| formula | symmetry | functional | result |
|---|---|---|---|
| AlAsGaIn₂Sb₃ | Pmm2, no. 25 | PET-OMat-S (machine-learned potential) | cell volume V 252.1 Å³; number of formula units Z 1; volume per atom 31.52 Å³ |
| intermetallic Ru₂CuAl₃ | Cmmm, no. 65 | MACE-MPA-0 (machine-learned potential) | cell volume V (12 atoms) 161.4 Å³; volume per atom 13.45 Å³ |
| AlAsN₂ | P3m1, no. 156 | optB88-vdW | cell volume V 56.57 Å³; number of atoms in the cell 4 |
| AlAs₂B₃N₂ | Cm, no. 8 | r2SCAN meta-GGA | cell volume V (16 atoms) 175.6 Å³; volume per atom 10.98 Å³ |
| VMn3Ga2C2 | P3m1 | DFT (PBEsol) | cell volume V (Z = 1) 87.19 Å³ |
| NaCoF₃ (sodium cobalt fluoride) | R3̄c, no. 167 | r²SCAN+U | cell volume V (hexagonal axes) 360.9 Å³; number of formula units Z 6 |
| MgNi2AgGe2 | Pmn21 | PET-OMAD-S (machine-learned potential) | cell volume V (12 atoms) 175.5 Å³ |
| Br₄Cs₂Ge | I4/mmm, no. 139 | WC | cell volume V 531.7 Å³; number of atoms in the cell 14 |